When SnPb₃Ge₄Si₄ [P1] is calculated with DFT-HSE06, the energy of mixing from SnGeSi and PbGeSi in the C2/m structure is 3.711 meV/atom.